Computed values

Q: What does r²SCAN give for SrMgGa2Al2 (P-3m1)?
A: The 4d-projected local density of states at the Fermi level per eV per strontium atom is 0.57, the 4s-projected local density of states at the Fermi level per eV per gallium atom is 0.067, the 4p-projected local density of states at the Fermi level per eV per gallium atom is 0.50 and the 3p-projected local density of states at the Fermi level per eV per aluminum atom is 0.27.

Q: What does r²SCAN give for ReSi3U2 (P6_3/mmc, #194)?
A: The 6d-projected local density of states at the Fermi level per eV per uranium atom is 0.38, the 5f-projected local density of states at the Fermi level per eV per uranium atom is 2.33, the 5d-projected local density of states at the Fermi level per eV per rhenium atom is 0.37 and the 3p-projected local density of states at the Fermi level per eV per silicon atom is 0.10.

Q: What does r²SCAN give for ordered Hf0.5Zr0.5Nb2 (F-43m, #216)?
A: The 5d-projected local density of states at the Fermi level per eV per hafnium atom is 1.96, the 4d-projected local density of states at the Fermi level per eV per zirconium atom is 1.90 and the 4d-projected local density of states at the Fermi level per eV per niobium atom is 1.39.

Q: What does r²SCAN give for Cu12Ga3Ge (P4/mmm, #123)?
A: The 3d-projected local density of states at the Fermi level per eV per copper atom is 0.11, the 4s-projected local density of states at the Fermi level per eV per gallium atom is 0.090, the 4p-projected local density of states at the Fermi level per eV per gallium atom is 0.48, the 4s-projected local density of states at the Fermi level per eV per germanium atom is 0.10 and the 4p-projected local density of states at the Fermi level per eV per germanium atom is 0.49.

Q: What does r²SCAN give for C2OSc6 (Pnnm, #58)?
A: The 3d-projected local density of states at the Fermi level per eV per scandium atom is 0.65, the 2p-projected local density of states at the Fermi level per eV per carbon atom is 0.12 and the 2p-projected local density of states at the Fermi level per eV per oxygen atom is 0.034.

Task: estimate the r²SCAN result for AlCu5Ni6 (Immm, #71).
Answer: 3d-projected local density of states at the Fermi level per eV per nickel atom 0.84, 3d-projected local density of states at the Fermi level per eV per copper atom 0.20 and 3p-projected local density of states at the Fermi level per eV per aluminum atom 0.20

Q: What does r²SCAN+U+rVV10 give for Cl9Cs3Cu2Mn (P-3m1, #164)?
A: The 3d-projected local density of states at the Fermi level per eV per copper atom is 0.43, the 3d-projected local density of states at the Fermi level per eV per manganese atom is 0.23 and the 3p-projected local density of states at the Fermi level per eV per chlorine atom is 0.14.

Task: estimate the r²SCAN result for Pt3Zn10 (Cm, #8).
Answer: 5d-projected local density of states at the Fermi level per eV per platinum atom 0.19 and 3d-projected local density of states at the Fermi level per eV per zinc atom 0.005

Q: What does r²SCAN give for Ir2Mg2P (P4/mbm, #127)?
A: The 5d-projected local density of states at the Fermi level per eV per iridium atom is 0.65 and the 3p-projected local density of states at the Fermi level per eV per phosphorus atom is 0.40.

Q: What does r²SCAN give for Fe3SnTi2 (P6_3/mmc, #194)?
A: The 3d-projected local density of states at the Fermi level per eV per titanium atom is 0.62, the 3d-projected local density of states at the Fermi level per eV per iron atom is 0.30, the 5s-projected local density of states at the Fermi level per eV per tin atom is 0.020 and the 5p-projected local density of states at the Fermi level per eV per tin atom is 0.21.

Task: estimate the r²SCAN result for IrSc3Te2Zr3 (P-62m, #189).
Answer: 3d-projected local density of states at the Fermi level per eV per scandium atom 1.21, 4d-projected local density of states at the Fermi level per eV per zirconium atom 1.00, 5d-projected local density of states at the Fermi level per eV per iridium atom 0.53, 5s-projected local density of states at the Fermi level per eV per tellurium atom 0.011 and 5p-projected local density of states at the Fermi level per eV per tellurium atom 0.051

Task: estimate the r²SCAN result for Al2Ca2Ga (C2/m, #12).
Answer: 3d-projected local density of states at the Fermi level per eV per calcium atom 0.31, 4s-projected local density of states at the Fermi level per eV per gallium atom 0.019, 4p-projected local density of states at the Fermi level per eV per gallium atom 0.22 and 3p-projected local density of states at the Fermi level per eV per aluminum atom 0.41